Calculated properties

crystal & space group & theory & result \\
\hline
NiPO4 & C2 & r2SCAN+U & energy above the convex hull 234 meV atom⁻¹; DOS at the Fermi level 0.11 per eV per atom; bare Sommerfeld coefficient 1.50 mJ/(mol K²); density 3.43 g/cm3 \\
Ca₂YSc & P4mm, tetragonal & DFT-r2SCAN & energy above the convex hull 104 meV atom⁻¹; cohesive energy (E_coh) 2.97 eV per atom; DOS at the Fermi level 0.95 per eV per atom; bare Sommerfeld coefficient 8.96 mJ/(mol K²); density 2.51 g/cm3 \\